DFT results

| Formula | Space group | System | Theory | Remark | Result |
|---|---|---|---|---|---|
| ZnCoSb$_{6}$ | #12 | - | r2SCAN+rVV10 | - | bulk resistivity times mean free path along the axis where the product is largest 49.6 ×10⁻¹⁶ Ω m² |
| RuSr$_{2}$N$_{3}$ | #15 | - | r2SCAN | - | partial DOS of Sr 4d states at E$_{F}$ per eV and Sr atom 0.21; partial DOS of Ru 4d states at E$_{F}$ per eV and Ru atom 1.20; partial DOS of N 2p states at E$_{F}$ per eV and N atom 0.40 |
| Al$_{2}$AuAgTe$_{4}$ | #82 | for T = 300 K | r2SCAN+rVV10 | - | phonon frequency below which 50% of the heat is carried for a grain size of 100 nm 36 cm^-1; phonon frequency below which 90% of the heat is carried for a grain size of 100 nm 92 cm^-1 |
| ordered SnSe$_{0.8}$S$_{0.2}$ | #12 | - | r2SCAN+rVV10 | - | elastic modulus c$_{46}$ -18.5 GPa |
| Ag$_{3}$CeBr$_{8}$ | #166 | - | r2SCAN+rVV10 | - | average volume per atom 28.9 Å^3/atom |
| SnVO4 | Cmmm | - | r2SCAN+U | - | per-atom electron population of the occupied Sn(5s) states 0.6; mean energy of the filled tin 5s states measured from the valence band edge -7.53 eV; per-atom electron population of the occupied Sn(5p) states 0.8; mean energy of the filled tin 5p states measured from the valence band edge -5.07 eV; per-atom electron population of the occupied V(3d) states 2.9; mean energy of the filled vanadium 3d states measured from the valence band edge -3.16 eV |
| GeTaWS$_{7}$ | #10 | - | r2SCAN+rVV10 | - | net magnetic moment μ 0.00 μ_B/atom |
| WZrLi$_{2}$O$_{6}$ | #146 | - | r2SCAN, of the electrons alone, at long wavelengths | - | Δn 0.009; optical index n 2.182 |
| Sn3Pt2S10 | C2/m | sheet, 2 layers | r2SCAN+rVV10 | - | electron effective mass 0.90 m_0 |
| SbO$_{5}$As | #19 | Fe$_{\mathrm{Sb}}$ center | r2SCAN with HSE06 band edges | - | trap level E$_{t}$ − E$_{v}$ (0/+) 0.86 eV; donor ionization energy (0/+) 3.10 eV; acceptor ionization energy (−/0) 2.35 eV; trap depth E$_{c}$ − E$_{t}$ (−/0) 1.62 eV; trap level E$_{t}$ − E$_{v}$ (2−/−) 3.19 eV |
| GaAuCu$_{4}$ | #59 | - | r2SCAN | - | Im ε$_{inter}$ at ħω = 0.5 eV 101; Im ε$_{inter}$ at ħω = 0.75 eV 42; Im ε$_{inter}$ at ħω = 1 eV 21; Im ε$_{inter}$ at ħω = 1.25 eV 12; Im ε$_{inter}$ at ħω = 1.5 eV 7.7; Im ε$_{inter}$ at ħω = 2 eV 5.6 |
| C$_{11}$H$_{17}$Br$_{2}$N$_{3}$Zn | #2 | - | r2SCAN+rVV10 | - | V$_{zz}$ at the Zn nucleus 4.33 ×10²¹ V/m²; asymmetry parameter of the electric field gradient at Zn 0.19; magnitude of the Zn quadrupole coupling constant 12.8 MHz; highest Zn NQR frequency 3.80 MHz |
| calcium chromate (100)/germanium(111) heterojunction | - | - | r2SCAN+rVV10 with HSE06 band edges | - | E$_{v}$(CaCrO$_{4}$) - E$_{v}$(Ge) -3.39 eV; E$_{c}$(CaCrO$_{4}$) - E$_{c}$(Ge) -0.506 eV |
| SnHfCrO$_{6}$ | #163 | - | r2SCAN+U shifted to the HSE06 gap | - | calculated onset energy in excess of the band gap E$_{g}$ 0.17 eV; energy at which direct absorption first reaches 10 per micrometre 2.27 eV; α$_{direct}$ at λ = 589 nm 0.00 per μm; ideal solar cell efficiency for a 0.5 μm thick absorber with direct absorption only 17.3 % |
| Co0.25Zn0.75Pt | P4/mmm | random alloy | r2SCAN | - | enthalpy of mixing 20.0 meV/atom; symmetric Margules parameter W 0.213 eV per shared site; net spin magnetic moment per atom 0.31 μ_B/atom; crystallographic density D$_{x}$ 15.32 g/cm^3; (V − V$_{Vegard}$)/V$_{Vegard}$ 0.5 % |
| Ta$_{25}$Sr$_{4}$O$_{40}$ | #10 | - | r2SCAN, from the optical spectrum | - | free-carrier plasma frequency ω$_{p}$ 2.01 eV |
| ordered Hf$_{0.75}$Ti$_{0.25}$P | #156 | - | r2SCAN | - | DOS at E$_{F}$ 0.30 per eV per atom |
| YWO4 | C2 | - | r2SCAN+U | - | bulk elastic modulus 163 GPa |
| a-B$_{0.44}$Si$_{0.39}$Ca$_{0.17}$O$_{1.61}$ | - | - | r2SCAN+rVV10 | a learned potential made the glass | high-frequency dielectric constant ε$_{∞}$ 2.37; ε$_{static}$ 5.44 |
| NiZrP | #187 | - | r2SCAN | - | volume-normalised absorption cross-section of a small spherical particle in water over 400–700 nm 13 μm²/μm³; volume-normalised absorption cross-section of a small spherical particle in water over 700–1350 nm 5.7 μm²/μm³ |
| CoBaO$_{2}$ | #152 | - | r2SCAN | - | net magnetic moment μ 0.00 μ_B/atom |
| silver zinc tin sulfide (Ag$_{2}$ZnSnS$_{4}$) | #7 | +0.75% isotropic strain within the (001) plane | HISS+SOC | - | calculated bandgap 2.42 eV |
| Ga4Al3P3Sb4 | R3m | +1.6% biaxial strain in the (0001) plane | r2SCAN | - | (0001) out-of-plane strain -0.722 % |
| InAsS3 | Pnma | Se on As's site | HSE06 | - | trap level E$_{t}$ − E$_{v}$ (0/+) 0.80 eV; donor ionization energy (0/+) 0.86 eV; acceptor ionization energy (−/0) 0.92 eV; trap depth E$_{c}$ − E$_{t}$ (−/0) 0.74 eV |